Computed values

r2SCAN run on rhombohedral Tl3CrWCl9 (space group R3m) finished: unit cell volume (hexagonal axes, Z = 3) = 1123 Å³
r2SCAN+rVV10 run on triclinic BiCuVO6 (space group P-1) finished: volume of the conventional unit cell = 699.8 Å³, number of atoms in the cell = 54
PBE run on hexagonal Zr2Ni3Ga (space group P6_3/mmc) finished: volume of the conventional unit cell = 176.2 Å³, number of atoms in the cell = 12, volume per atom = 14.68 Å³
r2SCAN run on tetragonal GdIrGa5 (space group P4/mmm) finished: volume of the conventional unit cell = 128.0 Å³, number of atoms in the cell = 7